CdMgSSe [R3m, no. 160]
functional: r2SCAN meta-GGA
volume of the conventional unit cell (hexagonal axes): 616.8 Å³
number of formula units Z: 6
volume per atom: 25.70 Å³

PdAu [Pm-3m]
functional: DFT (PBEsol)
volume of the conventional unit cell (Z = 1): 31.57 Å³

Al6CoCu [P-6m2, no. 187]
functional: MACE-MPA-0 (machine-learned potential)
volume of the conventional unit cell (Z = 1): 116.9 Å³
volume per atom: 14.61 Å³

Sc3Ru2In3 [P-62m]
functional: r2SCAN meta-GGA
volume of the conventional unit cell (Z = 1): 157.6 Å³

NbTa [Cmmm, no. 65]
functional: DFT (PBEsol)
volume of the conventional unit cell: 70.39 Å³
number of formula units Z: 2
volume per atom: 17.60 Å³

Hf3TiCN3 [Pmm2]
functional: PET-OMAD-S (machine-learned potential)
volume of the conventional unit cell: 88.88 Å³
number of atoms in the cell: 8
volume per atom: 11.11 Å³

CoCuPt2 [C2/m, no. 12]
functional: DFT (PBEsol)
volume of the conventional unit cell: 105.9 Å³
number of formula units Z: 2

Mg2S4Si [I-42m, no. 121]
functional: r2SCAN meta-GGA
volume of the conventional unit cell: 327.9 Å³
number of formula units Z: 2

BaF6FeLi [P312, no. 149]
functional: r2SCAN+U
volume of the conventional unit cell: 133.0 Å³
number of formula units Z: 1

Co2Zn [P21/m, no. 11]
functional: r2SCAN meta-GGA
volume of the conventional unit cell: 69.54 Å³
number of formula units Z: 2
volume per atom: 11.59 Å³

In6Bi2SbSe3 [C2/m]
functional: DFT-LDA
volume of the conventional unit cell (24 atoms): 626.7 Å³

PW [I41md, no. 109]
functional: MS1
volume of the conventional unit cell (8 atoms): 115.0 Å³

CFO3Y [P-6m2, no. 187]
functional: r2SCAN meta-GGA
volume of the conventional unit cell (Z = 1): 89.70 Å³

HMg2NaO9Si3 [P-1, no. 2]
functional: r2SCAN meta-GGA
volume of the conventional unit cell (Z = 2): 328.6 Å³

CaCu5 [F-43m, no. 216]
functional: PET-OMat-S (machine-learned potential)
volume of the conventional unit cell (Z = 4): 350.5 Å³

Ir7Rh [Fm-3m, no. 225]
functional: BEEF-vdW
volume of the conventional unit cell: 466.6 Å³
number of formula units Z: 4

Sc2NiAg [P4/mmm]
functional: r2SCAN meta-GGA
volume of the conventional unit cell (Z = 1): 71.24 Å³

epsilon-CoSi
functional: DFT-LDA
volume of the conventional unit cell (8 atoms): 82.25 Å³
volume per atom: 10.28 Å³

AsF6K [R-3, no. 148]
functional: LAK
volume of the conventional unit cell (hexagonal axes): 311.0 Å³
number of formula units Z: 3
volume per atom: 12.96 Å³

La2PaS10Th6 [C2/m, no. 12]
functional: r2SCAN meta-GGA
volume of the conventional unit cell (38 atoms): 937.5 Å³
volume per atom: 24.67 Å³

B3Ca4GdO10 [Cm, no. 8]
functional: optB86b-vdW
volume of the conventional unit cell: 449.6 Å³
number of atoms in the cell: 36

MgPdPt14 [P4/mmm, no. 123]
functional: r2SCAN meta-GGA
volume of the conventional unit cell: 243.5 Å³
number of atoms in the cell: 16
volume per atom: 15.22 Å³

C4HfTa3 [Pmmm, no. 47]
functional: DFT (PBE)
volume of the conventional unit cell: 91.94 Å³
number of atoms in the cell: 8

Se3W [P63/mcm, no. 193]
functional: r2SCAN+rVV10
volume of the conventional unit cell: 189.4 Å³
number of atoms in the cell: 8

BaSe3Zr [Pnma, no. 62]
functional: r2SCAN+rVV10
volume of the conventional unit cell (Z = 4): 546.8 Å³

CoMnNi6 [Pmm2, no. 25]
functional: DFT (PBEsol)
volume of the conventional unit cell (Z = 1): 84.83 Å³

Ni2Sc5YZn4 [C2/m, no. 12]
functional: DFT (PBEsol)
volume of the conventional unit cell: 421.6 Å³
number of formula units Z: 2
volume per atom: 17.57 Å³

FeMoO6Sr2 [I4/m, no. 87]
functional: r2SCAN+U
volume of the conventional unit cell: 246.2 Å³
number of atoms in the cell: 20

Ru2Ga3 [I4/mmm]
functional: r2SCAN meta-GGA
volume of the conventional unit cell: 137.8 Å³
number of formula units Z: 2
volume per atom: 13.78 Å³

Al2Mg [P-3m1, no. 164]
functional: SevenNet-l3i5 (machine-learned potential)
volume of the conventional unit cell (3 atoms): 55.67 Å³
volume per atom: 18.56 Å³

N8Nb3Ta5 [Amm2, no. 38]
functional: PET-OMat-S (machine-learned potential)
volume of the conventional unit cell: 346.1 Å³
number of formula units Z: 2

cubic vacancy-ordered double perovskite I6Rb2Te
functional: r2SCAN+rVV10
volume of the conventional unit cell (Z = 4): 1552 Å³